Calculated properties

compound & functional & remark & acceptor binding energy [eV] \\
\hline
SnSe:Na ([Na] = 10^19.9 cm⁻³, growth temperature 660 °C, anion share 1) & HSE (33% exact exchange) & - & 0.00300 \\
cubic GaN with 20% cubic AlN, doped with 10^16.5 cm⁻³ Mg, grown at 950 °C with anion share 1 and 10^0 bar of hydrogen, annealed at 800 °C & VASP (PBEsol with hybrid band edges) & hydrogen from H2 or its compound with the anion, whichever gives it the lower chemical potential & 0.190 \\